V4TaCN4 (P3m1) / SevenNet-0 (machine-learned potential) / lowest optical phonon at the zone centre (negative if imaginary) 56.22 cm⁻¹
Pb4GeSe2Te3 (R3m) / r²SCAN / lowest optical phonon at the zone centre (negative if imaginary) -41.98 cm⁻¹